DFT results

Hf3N4Sc (P6_3/mmc) / r²SCAN / cell volume V (16 atoms): 184.6 Å³
Hf2GeSiO8 (I-4m2) / PBEsol / unit-cell volume: 271.1 Å³ / number of atoms in the cell: 24
O4SnTi (I4_1md) / r²SCAN / conventional cell volume: 270.7 Å³ / number of atoms in the cell: 24 / volume per atom: 11.28 Å³
SrCu2Zn10 (Fmmm) / r²SCAN / unit cell volume (Z = 4): 799.8 Å³
Al4Ni (C2/m) / PET-OMat-S (machine-learned potential) / volume of the unit cell (10 atoms): 147.3 Å³
HgMgTe4Zn2 (P-4m2) / r²SCAN / unit cell volume: 252.0 Å³ / number of atoms in the cell: 8
AsMg2Ni3 (P6_3/mmc) / r²SCAN / cell volume V: 160.5 Å³ / number of atoms in the cell: 12
BTe (Fmm2) / rev-vdW-DF2 / volume of the unit cell (Z = 8): 338.0 Å³
MgNiO3 (C2/m) / r2SCAN+rVV10 / cell volume (20 atoms): 198.6 Å³ / volume per atom: 9.930 Å³
CaGa2O6Sn (R-3) / LDA / conventional cell volume (hexagonal axes): 379.4 Å³ / number of formula units Z: 3
rutile platinum(IV) oxide / SevenNet-l3i5 (machine-learned potential) / volume of the unit cell: 68.63 Å³ / number of atoms in the cell: 6
HfO4V (C2/m) / PBEsol / volume of the conventional unit cell: 307.0 Å³ / number of atoms in the cell: 24
Sc4Li2AlGa3 (Amm2) / PBEsol / cell volume V: 379.3 Å³ / number of atoms in the cell: 20
Al5AsSe3Te (Imm2) / r2SCAN-L / unit-cell volume: 417.7 Å³ / number of formula units Z: 2
Ga2NiY (Cmcm) / r²SCAN / unit cell volume: 274.3 Å³ / number of atoms in the cell: 16 / volume per atom: 17.14 Å³
AsBi2Ga3 (P3m1) / LDA / unit cell volume (6 atoms): 166.7 Å³ / volume per atom: 27.79 Å³
B2 NiGa (Pm-3m) / PBE / unit-cell volume (2 atoms): 24.89 Å³
CoCu2Mo2Rh3 (C222) / PBEsol (remark: doubtful: it relaxed to a cell whose proportions differ from the given one's by over 8%) / cell volume (Z = 2): 207.5 Å³
BaLaS2 (C2/m) / r2SCAN+SOC / volume of the conventional unit cell (Z = 2): 229.7 Å³ / volume per atom: 28.71 Å³
ordered AlSe0.5S0.5 (P-6m2) / LDA / unit cell volume (8 atoms): 179.3 Å³
BiPd (P2_13) / r²SCAN / unit-cell volume: 172.9 Å³ / number of atoms in the cell: 8
CaLaIr2 (Fm-3m) / PBEsol / volume of the conventional unit cell (16 atoms): 328.5 Å³ / volume per atom: 20.53 Å³
sulphur dioxide (P4_2/mnm) / rev-vdW-DF2 / unit cell volume: 62.50 Å³ / number of formula units Z: 2
Cl6Cu2HgRb2 (C2/m) / r2SCAN+rVV10 / cell volume: 583.9 Å³ / number of formula units Z: 2 / volume per atom: 26.54 Å³
S6SnTiZr (P3m1) / rVV10 / cell volume (9 atoms): 199.3 Å³
Bi2OS2 (P4/nmm) / vdW-DF-cx / volume of the conventional unit cell: 220.4 Å³ / number of atoms in the cell: 10 / volume per atom: 22.04 Å³
Ti2TaGe2 (P4/mbm) / HSE06 / volume of the unit cell (Z = 2): 158.8 Å³ / volume per atom: 15.88 Å³
BrF6Na (R-3m) / PBEsol / volume of the conventional unit cell (hexagonal axes, Z = 3): 372.5 Å³ / volume per atom: 15.52 Å³
MoRe (P3m1) / PBE / unit cell volume: 61.87 Å³ / number of formula units Z: 2 / volume per atom: 15.47 Å³
Ag2GeMgO4 (Pc) / HSE06 / unit cell volume (Z = 2): 223.7 Å³
AsAu3KNa2P (R3m) / r2SCANh / unit cell volume (hexagonal axes): 565.4 Å³ / number of atoms in the cell: 24
CrGe2 (I4/mmm) / r²SCAN / cell volume: 92.22 Å³ / number of formula units Z: 2